Simulation summary

Calculations on MnVP2O7 (space group C2) with r2SCAN + spin-orbit coupling yield a MAE/V of 0.075 MJ/m³, a magnetocrystalline anisotropy energy of 0.029 meV per magnetic atom and a μ₀M_spin of 0.19 T.
With r2SCAN + spin-orbit coupling, we obtain for Cr<sub>3</sub>KSe<sub>3</sub> (space group P6<sub>3</sub>/m, #176) a MAE/V of -0.72 MJ/m³ and a magnetocrystalline anisotropy energy of -0.24 meV per magnetic atom.
Calculations on CoPY (space group I4<sub>1</sub>md, #109) with r2SCAN + spin-orbit coupling yield a MAE/V of -0.39 MJ/m³, a magnetocrystalline anisotropy energy of -0.12 meV per magnetic atom and a μ₀M_spin of 0.15 T.
Calculations on YFeO4 (space group I41/amd) with r2SCAN + spin-orbit coupling yield a MAE/V of -2.67 MJ/m³, a magnetocrystalline anisotropy energy of -1.3 meV per magnetic atom and a μ₀M_spin of 0.44 T.
With r2SCAN + spin-orbit coupling, we obtain for BaO<sub>6</sub>PdPt (space group P312, #149) (remark: may be wrong, to judge by measurements) a MAE/V of -34.1 MJ/m³ and a magnetocrystalline anisotropy energy of -29 meV per magnetic atom.
With r2SCAN + spin-orbit coupling, we obtain for Cr<sub>2</sub>GaW (space group P4/mmm, #123) a MAE/V of -6.22 MJ/m³, a magnetocrystalline anisotropy energy of -1.1 meV per magnetic atom and a μ₀M_spin of 0.61 T.
Calculations on CoNb<sub>2</sub>Pt<sub>9</sub> (space group P4/mmm, #123) with r2SCAN + spin-orbit coupling yield a MAE/V of 0.48 MJ/m³ and a magnetocrystalline anisotropy energy of 0.55 meV per magnetic atom.
With r2SCAN + spin-orbit coupling, we obtain for Fe<sub>3</sub>(SO<sub>4</sub>)<sub>4</sub>·14H<sub>2</sub>O (space group P-1, #2) a MAE/V of 0.13 MJ/m³, a magnetocrystalline anisotropy energy of 0.16 meV per magnetic atom, a μ₀H_K of 1.2 T, a magnetic hardness parameter κ of 1.45, an upper bound on (BH)_max of 15 kJ/m³ and a μ₀M_spin of 0.28 T.
Calculations on MnNaO<sub>6</sub>Te (space group P-31c, #163) with r2SCAN + spin-orbit coupling yield a MAE/V of 0.032 MJ/m³, a magnetocrystalline anisotropy energy of 0.022 meV per magnetic atom and a μ₀M_spin of 0.21 T.
With r2SCAN + spin-orbit coupling, we obtain for Fe<sub>2</sub>O<sub>5</sub>Sr<sub>3</sub> (space group Immm, #71) a MAE/V of 0.0085 MJ/m³ and a magnetocrystalline anisotropy energy of 0.0038 meV per magnetic atom.
With r2SCAN + spin-orbit coupling, we obtain for AuCrPd<sub>6</sub> (space group P4/mmm, #123) a MAE/V of -0.93 MJ/m³ and a magnetocrystalline anisotropy energy of -0.71 meV per magnetic atom.
With r2SCAN + spin-orbit coupling, we obtain for CrSe<sub>4</sub>TiV (space group Cm, #8) a MAE/V of 0.19 MJ/m³ and a magnetocrystalline anisotropy energy of 0.055 meV per magnetic atom.
Calculations on Co<sub>2</sub>Sc<sub>2</sub>Sn (space group Immm, #71) with r2SCAN + spin-orbit coupling yield a MAE/V of 1.10 MJ/m³, a magnetocrystalline anisotropy energy of 0.30 meV per magnetic atom and a μ₀M_spin of 0.15 T.
Calculations on CoPt<sub>2</sub> (space group I4/mmm, #139) with r2SCAN + spin-orbit coupling yield a MAE/V of -2.00 MJ/m³, a magnetocrystalline anisotropy energy of -0.53 meV per magnetic atom and a μ₀M_spin of 0.77 T.
Calculations on Co<sub>2</sub>RuZr<sub>3</sub> (space group Cmmm, #65) with r2SCAN + spin-orbit coupling yield a MAE/V of 0.028 MJ/m³, a μ₀H_K of 0.28 T, a magnetic hardness parameter κ of 0.75, an upper bound on (BH)_max of 12 kJ/m³ and a μ₀M_spin of 0.25 T.
With r2SCAN + spin-orbit coupling, we obtain for CrGe<sub>3</sub>V<sub>12</sub> (space group Pmmm, #47) a MAE/V of 0.012 MJ/m³, a magnetocrystalline anisotropy energy of 0.016 meV per magnetic atom and a μ₀M_spin of 0.06 T.
With r2SCAN + spin-orbit coupling, we obtain for Pd<sub>4</sub>Pt<sub>3</sub>Rh (space group Pmm2, #25) a MAE/V of 3.55 MJ/m³, a magnetic hardness parameter κ of 5.61, an upper bound on (BH)_max of 28 kJ/m³ and a μ₀M_spin of 0.38 T.
Calculations on Fe<sub>8</sub>SiTi<sub>3</sub> (space group R3m, #160) with r2SCAN + spin-orbit coupling yield a MAE/V of -0.085 MJ/m³, a magnetocrystalline anisotropy energy of -0.010 meV per magnetic atom and a μ₀M_spin of 1.13 T.
With r2SCAN + spin-orbit coupling, we obtain for Cd5MnCl12 (space group C2/m) a MAE/V of 0.00 MJ/m³, a magnetocrystalline anisotropy energy of 0.0001 meV per magnetic atom and a μ₀M_spin of 0.13 T.
In experiments on GaMn (L1_0, P4/mmm), the magnetic anisotropy constant is 2.17 MJ/m³ (perpendicular anisotropy, highest reported value). With r2SCAN + spin-orbit coupling, we obtain for GaMn (space group I4/mmm, #139) a MAE/V of -1.12 MJ/m³ and a magnetocrystalline anisotropy energy of -0.22 meV per magnetic atom.
Calculations on As<sub>4</sub>MnPt<sub>3</sub>Sr<sub>2</sub> (space group P-4m2, #115) with r2SCAN + spin-orbit coupling yield a MAE/V of 0.12 MJ/m³ and a μ₀M_spin of 0.25 T.
In the lab, Fe3Si (D0_3 (AlFe3 type), Fm-3m) shows a magnetic anisotropy constant of 0.0108 MJ/m³ (0 K). In the lab, Fe3Si (Fm-3m) shows a saturation magnetisation of 1.24 T. With r2SCAN + spin-orbit coupling, we obtain for Fe<sub>3</sub>Si (triiron silicide) (space group P4/mmm, #123) a MAE/V of 0.34 MJ/m³, a magnetocrystalline anisotropy energy of 0.033 meV per magnetic atom, a μ₀H_K of 0.48 T, a magnetic hardness parameter κ of 0.36, an upper bound on (BH)_max of 506 kJ/m³ and a μ₀M_spin of 1.81 T.
With r2SCAN + spin-orbit coupling, we obtain for AlCr<sub>2</sub>V<sub>3</sub> (space group P4/mmm, #123) a MAE/V of -0.54 MJ/m³ and a magnetocrystalline anisotropy energy of -0.054 meV per magnetic atom.
With r2SCAN + spin-orbit coupling, we obtain for CoNiSiTi (space group F-43m, #216) a MAE/V of -0.41 MJ/m³ and a magnetocrystalline anisotropy energy of -0.12 meV per magnetic atom.